## rhombohedral Rb8AuIn11 [R-3c, No. 167], temperature: 300, mass of: Au, mass: 35.0
Boltzmann equation in r2SCAN, with Au's mass set to 35 results
average frequency-normalised phonon broadening at room temperature from Boltzmann transport in r2SCAN with a modified mass for one element: 8.11 %